formula; space group; method; unscreened plasma energy of the conduction electrons [eV]; lowest of the three principal unscreened plasma energies [eV]; energy of the lowest-lying plasmon [eV]; −ε′/ε″ (633 nm); percentage of solar radiation absorbed by an opaque slab [%]; daylight transmission at 10 nm thickness [%]
tetragonal La₂ZnAl₇; P4mm; r²SCAN; 4.38; 4.30; 13.49; 0.03; 37; 16